Computed values

* Mo2W2TaC5 (space group P3m1, no. 156): MACE-MPA-0 (machine-learned potential) conventional cell volume (10 atoms) 105.3 Å³
* BaZnOS (space group P63mc): r2SCAN+D4 conventional cell volume (8 atoms) 170.0 Å³, volume per atom 21.25 Å³
* Al2Ag5 (space group I4/mmm, no. 139): r²SCAN conventional cell volume 232.1 Å³, number of formula units Z 2, volume per atom 16.58 Å³
* SnMgO2 (space group P4/nmm, no. 129): PBE+D3(BJ) conventional cell volume (Z = 2) 115.6 Å³
* MnNiP (space group P-62m): LDA conventional cell volume (9 atoms) 95.76 Å³
* BiLaRb2S4 (space group P2/m, no. 10): vdW-DF3-opt1 conventional cell volume (Z = 1) 231.7 Å³
* VGe3S8 (space group Immm, no. 71): MACE-MPA-0 (machine-learned potential) (remark: not the ground state) conventional cell volume (24 atoms) 471.7 Å³
* Bi4LiPt3Sr2 (space group P-4m2, no. 115): HSEsol conventional cell volume (10 atoms) 248.5 Å³, volume per atom 24.85 Å³
* Li2AgSbS4 (space group I-42m): optPBE-vdW conventional cell volume 366.4 Å³, number of atoms in the cell 16, volume per atom 22.90 Å³
* AlMg16Sr32P31 (space group Cm, no. 8): LAK conventional cell volume 4386 Å³, number of atoms in the cell 160
* Sn2Ag2AuSb (space group R-3m, no. 166): PET-OMAD-S (machine-learned potential) conventional cell volume (hexagonal axes) 406.3 Å³, number of formula units Z 3
* Si (elemental silicon) (space group Pmmn, no. 59): r²SCAN conventional cell volume (20 atoms) 422.4 Å³, volume per atom 21.12 Å³